PBEsol+D3(BJ) gives Al3PAsSb [P3m1] a volume of the conventional unit cell (6 atoms) of 140.2 Å³ and a volume per atom of 23.36 Å³.

GFN1-xTB (tight binding) predicts that HfTi4N5 [I4/mmm] has a cell volume of 187.6 Å³ and a number of formula units Z of 2.

PET-OMAD-S (machine-learned potential) gives Pd3Al2Sn3 [R-3m] a unit-cell volume (hexagonal axes, 24 atoms) of 436.1 Å³.

DFT-LDA gives Ge4OS3 [Pm] a volume of the unit cell of 144.0 Å³, a number of atoms in the cell of 8 and a volume per atom of 17.99 Å³.

DFT (PBEsol) predicts that TiTaNbAl [F-43m] has a unit-cell volume of 267.3 Å³ and a number of formula units Z of 4.

PET-OMat-S (machine-learned potential) gives SrAu2GaSn [Imm2] a cell volume V of 239.2 Å³ and a number of atoms in the cell of 10.

r2SCAN meta-GGA gives Sr2BiRuO6 [C2/m] a cell volume V (Z = 2) of 286.0 Å³ and a volume per atom of 14.30 Å³.

PET-OMat-S (machine-learned potential) gives Cr2Tl [I4/mmm] a volume of the unit cell (Z = 2) of 100.4 Å³.